{"compound": "CaCoP2O7", "space_group": "P-1", "system": "at 600 K", "method": "r²SCAN+U", "size of cubic forces relative to harmonic forces in per cent for classical thermal motion": 19, "% of heat-carrying phonon scattering from 4ph processes": 24, "percentage of κ_lat carried by phonon coherences": 51}
{"compound": "AlPt2SbTi2", "space_group": "I-42d", "system": "absolute temperature 300 K", "method": "DFT (r2SCAN)", "size of cubic forces relative to harmonic forces in per cent for classical thermal motion": 14, "% of heat-carrying phonon scattering from 4ph processes": 3, "percentage of κ_lat carried by phonon coherences": 1}
{"compound": "dysprosium trichloride", "space_group": "Cmcm", "system": "absolute temperature 300 K", "method": "r²SCAN+rVV10", "size of cubic forces relative to harmonic forces in per cent for classical thermal motion": 17, "% of heat-carrying phonon scattering from 4ph processes": 7, "percentage of κ_lat carried by phonon coherences": 4}
{"compound": "AgAlGe2O6", "space_group": "C2/c", "system": "absolute temperature 300 K", "method": "DFT (r2SCAN)", "size of cubic forces relative to harmonic forces in per cent for classical thermal motion": 15, "% of heat-carrying phonon scattering from 4ph processes": 20, "percentage of κ_lat carried by phonon coherences": 30}